DFT results

Within r2SCAN+U, BaDy₂MnO₅ (No. 62) (at 300 K) is found to have a lattice contribution to the thermal conductivity along a within one grain of size 100 nm of 2.2 W/(m K), a κL along b in a single 100 nm grain of 2.9 W/(m K) and an intragrain lattice thermal conductivity along c for a grain size of 100 nm of 2.0 W/(m K).

RuPtCuAl₃ (No. 25) was studied in PET-OMat-S (machine-learned potential), where its formation energy equals -0.09 eV atom⁻¹.

Within r2SCAN+U, Tl2HgUI6 (P1) is found to have an energy above the ground-state hull of 75 meV per atom and a mass density of 5.34 g/cm³.

La3Co2Zn2 (C2/m) was studied in r2SCAN, where its second-order elastic constant C46 equals -0.7 GPa.

non-crystalline SbTeSe (atomic ratio Sb:Te:Se = 35:42:23) was studied in r2SCAN (remark: a learned potential made the glass), where its zero-frequency dielectric constant equals 41.465.

RbTl3Mn2Cl9 (P-3m1) was studied in r2SCAN+U+rVV10, where its barycentre of the filled part of the Mn 3d band referenced to the Fermi energy equals -3.68 eV, its number of 3p electrons per chlorine atom in filled states equals 5.5 and its barycentre of the filled part of the Cl 3p band referenced to the Fermi energy equals -2.45 eV.

Within r2SCAN, TiIrNi₂Ge₂ (No. 99) is found to have a mean density of states in a window of roughly ±0.2 eV centred on EF of 1.018 states/eV per atom, a VRH shear modulus G of 34.36 GPa, an aggregate Young's modulus Y (VRH) of 97.34 GPa, a c11 of 242.3 GPa, a c12 of 149.9 GPa and a c13 of 170.2 GPa.

Mg₄SnTe₅ (No. 71) was studied in r2SCAN, where its lowest Γ-point phonon frequency excluding acoustic modes (imaginary reported as negative) equals 52.23 cm^-1.

Ti₂CuZn (No. 139) was studied in PBEsol, where its c44 equals 97.71 GPa, its intraband plasma frequency ωp (isotropic average) equals 5.755 eV, its unscreened plasma energy in the basal plane equals 6.269 eV, its Drude plasma frequency for light polarized along c equals 4.558 eV, its directionally averaged resistivity–mean free path product equals 6.289 10⁻¹⁶ Ω m² and its bulk resistivity × MFP, basal plane equals 5.183 10⁻¹⁶ Ω m².

Rb₂EuI₄ (No. 55) was studied in r2SCAN+rVV10, where its net magnetization equals 1.00 μ_B/atom.

Within HSE06, ScIrO₄ (No. 14) is found to have a calculated minimum direct energy gap of 1.32 eV.

InGa₃Se₄ (No. 186) (at 600 K) was studied in r2SCAN+rVV10, where its phononic part of the thermal conductivity for heat flow along the crystallographic a axis equals 7.4 W/(m K), its κ_lat (b axis) equals 7.4 W/(m K) and its κL along c equals 0.36 W/(m K).

Within r2SCAN, Nb3O7Cl (Pnma) is found to have a distance between the nearest niobium and oxygen atoms of 1.80 Å and a distance between the nearest niobium and chlorine atoms of 2.63 Å.

Within r2SCAN, Sc₅CuIn₃ (No. 193) is found to have a CIELAB lightness of 73, a CIELAB red-green coordinate a* of 6, a CIELAB b* (+ yellow, − blue) of 12 and a CIELAB chroma C* of 13.

Within r2SCAN+rVV10 with HSE06 band edges, Li(Mg) in MgHg₂CdTe₄ (No. 121) is found to have a (0/-) defect level above the top of the valence band of 0.03 eV and a (0/-) defect level below the bottom of the conduction band of 1.08 eV.

Within r2SCAN, TiFeRhAl (F-43m) is found to have a frequency of the strongest IR mode of 273 cm^-1, an integrated IR intensity (strongest peak) of 3557 km/mol, a total infrared intensity of 4351 km/mol and a maximum polar-mode LO frequency ωLO of 359 cm^-1.

A (10-11) slab of C14 Laves phase ErOs₂ (terminated by Os over ErOs) was studied in r2SCAN, where its vacuum work function equals 3.64 eV.

Within HISS, wurtzite gallium monoarsenide (+2.25% shear strain between [0001] and [11-20]) is found to have a lowest Γ-point phonon frequency excluding acoustic modes (imaginary reported as negative) of 66.19 cm^-1.

Within r2SCAN, Cu2Sb-type manganese aluminum germanide (+1% uniaxial strain along [100], other dimensions held) is found to have a mean density of states in a window of roughly ±0.2 eV centred on EF of 0.341 states/eV per atom, an electron spin polarization in an energy window around EF of 44.30 % and a max. atomic spin moment ms of 2.622 Bohr magnetons. Experiment gives unstrained MnAlGe (Cu2Sb type, P4/nmm) an ordered moment of 1.7 μB (for Mn, M(I) site).

Within a dielectric-dependent hybrid+SOC, LaAlO3/LaGaO3 on LaAlO3(001) (remark: this method failed a lab check: barrier for electrons) is found to have a conduction-band edge of LaGaO₃ above that of LaAlO₃ of -0.193 eV.

MgCrO₄·5H₂O (No. 2) was studied in r2SCAN+rVV10, where its formation energy equals -1.43 eV atom⁻¹.

Within HSE06, SrPbFeBiO₆ (No. 216) (on the lattice of SrPbFeNbO6) (remark: without LO-TO splitting) is found to have a highest-frequency Γ mode without LO–TO splitting of 821 cm^-1.

Ag2NiGaF8 (P2/m) was studied in r2SCAN+U, where its effective mass of holes in the [101] direction equals 6.4 m₀ and its hole effective mass along the b axis equals 22 m₀.

Within r2SCAN, CdAlIO₆ (No. 163) is found to have an electron eff. mass (ab plane) of 0.37 m₀ and an electron effective mass along c of 0.45 m₀.